DFT results

tetragonal PtAu in P4/mmm, SL with (m, n) = (1, 1); DFT-PBEsol; volume per atom 16.0 Å3/atom
trigonal Tl$_{6}$TeS$_{2}$ (0001) surface in P31m; r2SCAN+rVV10; E$_{surf}$ 0.21 J/m^2
cubic ScCdNi$_{4}$ in F$\bar{4}$3m, +2% uniaxial deformation along [001]; DFT (r2SCAN) (remark: without LO-TO splitting); ω$_{max}$(Γ) 338 cm⁻¹
monoclinic Ta$_{2}$Mo$_{4}$Ga$_{3}$C$_{3}$ in C2/c; DFT (r2SCAN); volume per atom 13.6 Å3/atom
monoclinic C$_{10}$H$_{14}$MnO$_{12}$ in C2/c; r2SCAN+U+rVV10; electron occupation of the 2p subshell per oxygen atom 4.7; O 2p-band center vs. VBM (occupied states) -5.01 eV
tetragonal Tl$_{4}$TiO$_{4}$ in P4$_{2}$/n; r2SCAN+rVV10; E$_{b}$ (hydrogenic donor) 26.9 meV; donor Bohr radius 15.4 Å; ε$_{static}$ (point-charge screening) 17.5
trigonal V$_{2}$Sn$_{3}$S$_{7}$Se$_{3}$ in P3m1; r2SCAN+D3(BJ); net magnetic moment μ 0.14 μ_B/atom
tetragonal potassium borohydride (KBH$_{4}$) in P4$_{2}$/nmc, H monovacancy, reservoirs: phases into which the host would decompose; r2SCAN with HSE06 band edges; energy of defect formation with the Fermi level at the gap centre 1.29 eV
tetragonal GeO$_{2}$(110) grown on cubic RuSe$_{2}$(100); r2SCAN+rVV10 with HSE06 band edges; valence band discontinuity ΔE$_{v}$ (positive if higher in GeO$_{2}$) -1.66 eV; conduction band discontinuity ΔE$_{c}$ (positive if higher in GeO$_{2}$) 0.863 eV
bütschliite K$_{2}$Ca(CO$_{3}$)$_{2}$, at a temperature of 300 K; DFT (r2SCAN); wavenumber below which vibrational modes carry 50% of the heat current 70 cm⁻¹
KGeVSe₃ in P2₁/m, monoclinic; r2SCAN+rVV10; site-resolved magnetic moment (V) 1.86 μ_B
tetragonal AgZn$_{2}$AlS$_{4}$ in I$\bar{4}$2m; DFT (LDA); electron effective mass 0.18 m_0
orthorhombic SrRh$_{2}$Ga$_{2}$ in Fddd, n-type conduction; r2SCAN with spin–orbit coupling (remark: The undoped crystal's own electrons and holes change the coefficient by 10 μV/K or more up to 10¹⁹ per cm³ at 300 K, up to 10²⁰ at 600 K and up to 10²¹ at 900 K, and the second set's often at heavier doping and lower temperature too. Those values hang on the gap, and on giving electrons and holes the same relaxation time. HSE06 gives these bands a gap of 0.05 eV); peak τ-scaled power factor σS²/τ at 300 K 77 ×10¹⁰ W/(m K² s); peak τ-scaled power factor σS²/τ at 600 K 140 ×10¹⁰ W/(m K² s); peak τ-scaled power factor σS²/τ at 900 K 140 ×10¹⁰ W/(m K² s)
Im-3m Mo(110) on P6/mmm ThNi2(10-11); r2SCAN+rVV10; work of separation W$_{sep}$ 3.86 J/m^2; shortest interfacial contact distance 2.39 Å; contact potential across the interface 1.32 eV
tetragonal Cd$_{4}$BeTe$_{5}$ in I$\bar{4}$; r2SCAN+rVV10 and r2SCAN; elastic stiffness C11 64.0 GPa; elastic stiffness C12 33.6 GPa; elastic stiffness C13 38.8 GPa; elastic stiffness C33 61.7 GPa; elastic stiffness C44 23.4 GPa; elastic stiffness C66 18.9 GPa
tetragonal Cs$_{2}$ZrI$_{2}$Br$_{4}$ in I4/mmm; r2SCAN+rVV10; calculated E$_{g}$^dir (with SOC) 2.25 eV
tetragonal Ni$_{9}$AlSb$_{2}$ in P4/mmm; DFT (r2SCAN); ρ × λ (worst axis) 39.5 ×10⁻¹⁶ Ω m²
tetragonal SrBi$_{2}$Ti$_{2}$Nb$_{2}$O$_{12}$ in P$\bar{4}$m2; r2SCAN, from the optical spectrum; conduction-electron plasma energy 3.63 eV
β-titanium tribromide in P6$_{3}$/mcm; r2SCAN+U+rVV10; average on-site force constant of Ti 140 N/m; average on-site force constant of Br 78 N/m
monoclinic Sr$_{5}$SnSe$_{6}$ in C2/m, at a temperature of 300 K; r2SCAN+rVV10; lattice thermal conductivity κ$_{L}$ in the a direction 3.3 W m⁻¹ K⁻¹; phonon thermal conductivity along b 3.1 W m⁻¹ K⁻¹; κ$_{L}$,c 3.4 W m⁻¹ K⁻¹
tetragonal AlGaAs$_{2}$(112) [zincblende (110)] grown on tetragonal AlInP$_{2}$(112) [zincblende (110)], coincidence cell 2; r2SCAN+rVV10; ideal work of separation 1.93 J/m^2; shortest interfacial contact distance 2.36 Å; interface dipole potential step 0.08 eV
cubic perovskite lead titanate; r2SCAN+rVV10 (remark: doubtful); electron effective mass 0.71 m_0
tetragonal Rb₂NaLaF₆ in I4/m, (100)-oriented surface, 9.5 Å film; hybrid DFT (HSE06); surface ionisation energy 7.80 eV
trigonal W$_{2}$MoSe$_{2}$S$_{4}$ in P3m1; r2SCAN+rVV10 shifted to the HSE06 gap; calculated offset of the absorption onset above the band gap 0.92 eV; absorption threshold for vertical transitions at α = 10 μm⁻¹ 2.13 eV; direct-transition absorption coefficient α(589 nm) 9.2 per μm; maximum theoretical PV efficiency for a 0.5-micrometer-thick absorber (direct absorption only) 11.6 %
monoclinic Be$_{2}$Hg$_{4}$TeSe$_{5}$ in Cm, ε$_{biax}$ = -4.5% in the (001) plane; hybrid DFT (HSE06); length of lattice vector a 6.903 Å; unit cell dimension b 11.80 Å; c-axis length 7.048 Å; ρ$_{calc}$ 7.767 g/cm3; average nearest-neighbor distance 2.339 Å; min. Te–1NN distance 2.396 Å
Ti2InAl in I-4m2; DFT-PBEsol; electron-phonon resistivity at 300 K 32.5 uOhm cm
SrPd2Zn9 in I41/amd; DFT (r2SCAN); interband contribution to ε$_{2}$ at 3 eV 10; interband contribution to ε$_{2}$ at 5 eV 4.4
rhombohedral AuRhTe$_{2}$ in R$\bar{3}$m; r2SCAN+rVV10; calculated E$_{g}$ 0.00 eV
trigonal CdMg$_{7}$S$_{6}$Se$_{2}$ in P3m1; hybrid DFT (HSE06); enthalpy of formation -1.41 eV per atom
Cu2FeF9 in P-3m1; r2SCAN+U; E above hull 26 meV per atom; ρ$_{calc}$ 3.67 g/cm3
orthorhombic Tl$_{2}$VBr$_{5}$ in Cmcm; hybrid DFT (HSE06); calculated E$_{g}$ 2.21 eV
rhombohedral Sr$_{2}$CaPt$_{9}$ in R$\bar{3}$m; DFT (r2SCAN); mean ε2 over 800–2500 nm (interband only, no Drude term) 46